- CdZnTe2 [I-42d], neutral Te vacancy: r2SCAN+rVV10 change in net spin moment caused by a single vacancy 0.00 μ_B
- rhombohedral SrLaMgFeO6 [R3], neutral V_O defect: r2SCAN+rVV10 change in net spin moment caused by a single vacancy 1.63 μ_B
- tetragonal Cu2GaBSe4 [I-4], neutral V_Ga defect: r2SCAN+rVV10 change in net spin moment caused by a single vacancy 0.00 μ_B
- tetragonal ZrAuGa2 [P4/mmm], neutral V_Ga defect: r²SCAN change in net spin moment caused by a single vacancy 0.00 μ_B
- cubic SrHfO3 [Pm-3m], neutral O vacancy: r²SCAN change in net spin moment caused by a single vacancy 0.00 μ_B
- rhombohedral LaBiAl2O6 [R3], neutral V_O defect: r²SCAN change in net spin moment caused by a single vacancy 0.00 μ_B
- cubic HfTaC2 [Fd-3m], neutral V_C defect: r²SCAN change in net spin moment caused by a single vacancy 0.00 μ_B
- tetragonal LaAuBi2 [P4/nmm], neutral V_La defect: r²SCAN change in net spin moment caused by a single vacancy 0.00 μ_B
- Mg4MnTe4Se [I-4], neutral Mn vacancy: r2SCAN+rVV10 change in net spin moment caused by a single vacancy 3 μ_B
- epsilon-Ti2N [P42/mnm], neutral N vacancy: r²SCAN change in net spin moment caused by a single vacancy 0.00 μ_B
- chalcopyrite In0.5Ga0.5As, neutral V_In defect: r2SCAN+rVV10 (remark: unsure) change in net spin moment caused by a single vacancy 0.00 μ_B
- Heusler Co2MnSi, neutral V_Co defect: r²SCAN change in net spin moment caused by a single vacancy -2.98 μ_B
- Ni5GeO4(BO3)2 [Pnma], neutral O vacancy: r2SCAN+U change in net spin moment caused by a single vacancy 0.00 μ_B
- monoclinic Sc3Pt4Al7 [C2/m], neutral V_Al defect: r²SCAN change in net spin moment caused by a single vacancy 0.00 μ_B
- Rb2Ca(CO3)2 [R-3m], neutral O vacancy: r²SCAN change in net spin moment caused by a single vacancy 0.00 μ_B